DFT results

monoclinic ZnMgTe2 (Cm) / PBE / cell volume V (16 atoms): 511.4 Å³
tetragonal AlNi6Ti (P4/mmm) / PET-OMat-S (machine-learned potential) / cell volume V (8 atoms): 91.42 Å³ / volume per atom: 11.43 Å³
trigonal CeLi2F6 (P-31m) / r2SCAN / cell volume V (9 atoms): 107.1 Å³
tetragonal Ag6Ir (I4/mmm) / PBEsol / cell volume V (Z = 2): 226.2 Å³
trigonal SnAl2Fe3 (P-3m1) / PBEsol / cell volume V: 75.12 Å³ / number of atoms in the cell: 6
tetragonal Ga3B4P7 (I-4m2) / HISS / cell volume V: 414.6 Å³ / number of formula units Z: 2
trigonal SnInNb2Ti2B6 (P3m1) / r2SCAN / cell volume V (Z = 1): 141.8 Å³
rhombohedral In3B2As2Sb3 (R3m) / PBE / cell volume V (hexagonal axes): 804.3 Å³ / number of formula units Z: 3
tetragonal ZnHf5 (P4/mmm) / vdW-DF3-opt1 / cell volume V (6 atoms): 120.9 Å³ / volume per atom: 20.15 Å³
thenardite-type silver sulfate / PBE / cell volume V: 826.0 Å³ / number of atoms in the cell: 56
orthorhombic AlGa2AsSb2 (Imm2) / SevenNet-0 (machine-learned potential) / cell volume V: 333.0 Å³ / number of atoms in the cell: 12
monoclinic Pd9B (Cm) / r2SCAN / cell volume V (Z = 2): 287.0 Å³